According to r²SCAN+rVV10, CsInBiH in No. 156 has a convex hull distance ΔE_hull of 0.0 meV atom⁻¹, an atomization energy per atom of 2.44 eV/atom, a crystallographic density Dx of 5.84 g/cm^3 and a formation energy per atom including spin-orbit coupling of -0.354 eV/atom.
At the r²SCAN+U level, CaMn2HfO6 in No. 146 shows a convex hull distance ΔE_hull of 72 meV atom⁻¹, a crystallographic density Dx of 6.07 g/cm^3 and a formation energy per atom including spin-orbit coupling of -2.826 eV/atom.
At the DFT-r2SCAN level, Na4Al3Si9O24Cl in No. 1 shows a convex hull distance ΔE_hull of 10 meV atom⁻¹, an atomization energy per atom of 6.05 eV/atom and a crystallographic density Dx of 2.58 g/cm^3. As measured, Na4Al3Si9O24Cl (marialite, I4/m) has a density of 2.56 g/cm³.
According to r²SCAN+rVV10, HfSnSe3 in Pnma has a convex hull distance ΔE_hull of 1 meV atom⁻¹, an atomization energy per atom of 4.77 eV/atom, a crystallographic density Dx of 6.61 g/cm^3 and a formation energy per atom including spin-orbit coupling of -1.112 eV/atom.